DFT results

Task: estimate the PET-MAD-S 1.6 (machine-learned potential) result for PbZnSSe in P3m1.
Answer: unit cell volume (Z = 1) 109.7 Å³

Q: What does r²SCAN+D4 give for Ag2InGaO4 in P2/m?
A: The unit cell volume (8 atoms) is 106.0 Å³.

Q: What does r²SCAN give for TiCrAs in P-62m, #189?
A: The volume of the unit cell (Z = 3) is 134.3 Å³.

Q: What does PET-OMat-S (machine-learned potential) give for NiPdSn8 in C222?
A: The cell volume is 484.9 Å³ and the number of atoms in the cell is 20.

Task: estimate the HSE result for Ag2CdSiSe2S2 in Pc, #7.
Answer: volume of the conventional unit cell 386.8 Å³ and number of formula units Z 2

Q: What does GGA-PBEsol give for Ba2Au4ZnGaIn2 in C222, #21?
A: The cell volume (20 atoms) is 478.7 Å³.

Q: What does GGA-PBE give for Eu2W3O12 in C2/c?
A: The unit cell volume is 996.2 Å³ and the number of atoms in the cell is 68.

Task: estimate the r²SCAN+rVV10 result for Mn9C2N4 in P42/mnm, #136.
Answer: cell volume 304.8 Å³, number of atoms in the cell 30 and volume per atom 10.16 Å³